According to DFT (r2SCAN), Mg2Pd3O8 in C2/m has a clamped-ion dielectric permittivity ε(∞) of 6.78, an ionic part of the relative permittivity of 3.91, a refractive index of 2.60, a birefringence of 0.624, an electronic zero-frequency reflectivity R(0) of 0.198 and an αe of 23.1 Å³ per formula unit.
According to DFT (r2SCAN), GeIrS in P21/c has an average electron effective mass of 0.82 m_e.
At the r2SCAN+rVV10 level, Nb2NiSe5 in Cmcm shows a plasma energy of 1.17 eV, a Fermi velocity vF (rms) of 2.44 ×10⁵ m/s, a ρλ of 101 ×10⁻¹⁶ Ω m², a minimum plasma frequency of 0.27 eV, a maximum Drude plasma frequency of 1.88 eV and a ρ × λ (best axis) of 41.4 ×10⁻¹⁶ Ω m².
According to DFT (r2SCAN), MoPt6Zn in P4/mmm has an electric field gradient Vzz at Mo of 0.97 ×10²¹ V/m², an asymmetry parameter of the electric field gradient at Mo of 0.00, an absolute value of the nuclear quadrupole coupling constant of molybdenum of 0.514 MHz, a maximum molybdenum nuclear quadrupole resonance (NQR) frequency of 0.154 MHz, an electric field gradient Vzz at Zn of 0.13 ×10²¹ V/m² and an asymmetry parameter of the electric field gradient at Zn of 0.00.
At the rMS-RPBEl level, GdC2 in C2/c shows a DOS near EF (about ±0.2 eV) of 0.278 states/eV per atom, a DOS spin polarization near EF of -14.38 % and a max. atomic spin moment ms of 6.805 μB.
According to DFT (r2SCAN), NdHO in P4/nmm (at 600 K) has a median free path ℓ of the phonons that carry heat of 50 nm, a median vg of heat-carrying phonons of 2.9 km/s and a median lifetime of heat-carrying phonons of 13 ps.
According to DFT (r2SCAN), Na3SbO3 in I-43m has a wavenumber of the most intense infrared band of 579 cm⁻¹, an intensity of the strongest IR band of 1169 km/mol, an infrared intensity sum of 2528 km/mol and a frequency of the highest polar LO mode of 663 cm⁻¹.
According to r2SCAN+rVV10, STeZr in C2/m has an interband part of Im ε(ω) at a photon energy of 0.5 eV of 0.33, an interband part of Im ε(ω) at a photon energy of 0.75 eV of 2.1, an interband part of Im ε(ω) at a photon energy of 1 eV of 3.9, an interband part of Im ε(ω) at a photon energy of 1.25 eV of 8.7, an interband part of Im ε(ω) at a photon energy of 1.5 eV of 17 and an interband part of Im ε(ω) at a photon energy of 2 eV of 15.
According to r2SCAN+rVV10 with HSE06 band edges, Al_Si in AgAlSe4Si in I-4 (optimal growth conditions for forming the defect) (remark: further charges may be stable) has a formation energy (charge -1, Fermi level at VBM) of 1.19 eV.
At the DFT (r2SCAN) level, Si2Sn2Y3 in C2/m shows an electric field gradient Vzz at Sn of -13.7 ×10²¹ V/m², an asymmetry parameter of the electric field gradient at Sn of 0.21, an electric field gradient Vzz at Si of -3.94 ×10²¹ V/m² and an asymmetry parameter of the electric field gradient at Si of 0.18.
At the DFT (r2SCAN) level, F5FeSr in C2/c shows a max. atomic moment of 3.97 μB, a magnetic polarization J of 0.00 T and an energy by which FM order is favored over the best competing order of -52 meV per magnetic atom.
According to DFT (PBEsol), Co5Ti in Cm (+1.5% (010) biaxial strain) has an a-axis length of 9.252 angstrom, a b-axis length of 2.502 angstrom, a lattice parameter c of 5.959 angstrom, a D_calc of 8.547 g/cm³, an avg. NN distance rNN of 2.432 angstrom and a minimum distance from Ti to its nearest neighbors of 2.463 angstrom.
At the hybrid DFT (HSE06) level, TiW6 in R-3m shows a single-crystal elastic constant C33 of 412.2 GPa, a single-crystal elastic constant C44 of 137.2 GPa, a Poisson's ratio from the Hill-averaged bulk and shear moduli of 0.314, a polycrystalline P-wave velocity of 5.142 km/s, a speed of sound (shear waves, polycrystal) of 2.677 km/s and an elastic Debye temperature θD of 355.8 K.
According to HSE06 with spin–orbit coupling, conduction electrons in Al2O3 (aluminum(III) oxide) in C2/m has a peak thermoelectric power factor per relaxation time at 300 K of 2.6 ×10¹⁰ W/(m K² s), a peak thermoelectric power factor per relaxation time at 600 K of 7.1 ×10¹⁰ W/(m K² s) and a peak thermoelectric power factor per relaxation time at 900 K of 12 ×10¹⁰ W/(m K² s).
At the DFT (r2SCAN) level, B2MgO6Zr in R-3 shows a B0 of 149 GPa.
At the r2SCAN+rVV10 shifted to the HSE06 gap level, Br4I2Rb2Tc in C2/m shows a calculated absorption onset relative to the band gap of 0.23 eV, a direct-transition absorption onset at α = 10 × 10⁴ cm⁻¹ of 2.63 eV, a coefficient of direct absorption for 589 nm light of 0.00 per μm and a photovoltaic efficiency limit of a 0.5 μm film from direct optical transitions of 11.0 %.
According to r2SCAN+rVV10, In3AsS3 in Cm has an average volume per atom of 27.3 Å3/atom.
At the r2SCAN+rVV10 level, Te in R-3m shows a ⟨V_Bader⟩(Te) of 31.9 Å3.
At the r2SCAN+rVV10 with HSE06 band edges level, R-3m Sr3P2O8(0001) deposited on R-3c alumina(0001) shows an Ev(Sr3P2O8) - Ev(Al2O3) of 0.301 eV and an Ec(Sr3P2O8) - Ec(Al2O3) of -0.360 eV.
At the r2SCAN+U level, EuIG (EuIG) shows a B0 of 153 GPa. Experimentally, it has a bulk modulus of 155 GPa (garnet, single crystal, 298 K, from single-crystal stiffnesses).
According to DFT (r2SCAN), Al3BaCu in I4mm has a shear modulus of 38.8 GPa, an elastic modulus (E) of 95.1 GPa, a Poisson's ratio ν of 0.23, a D_calc of 4.26 g/cm³, a bulk modulus of elasticity of 57.9 GPa and a universal elastic anisotropy index of 0.97.
According to hybrid DFT (HSE06), NbO4Sn in C2/c has a calculated bandgap of 2.41 eV.
According to DFT (r2SCAN), Ni5Si3 in I4cm has a shear modulus of 50.3 GPa, an elastic modulus (E) of 138 GPa, a Poisson's ratio ν of 0.37, a D_calc of 6.93 g/cm³, a bulk modulus of elasticity of 164 GPa and a universal elastic anisotropy index of 1.7. As measured, Ni5Si3 (phase not stated) has a Young's modulus of 176.58 GPa.
According to DFT (r2SCAN), B4HfNi4 in P42/nmc has a colour parameter L* of 80, a color coordinate a* of -4, a b* (CIELAB color) of 14 and a CIELAB chroma C* of 15.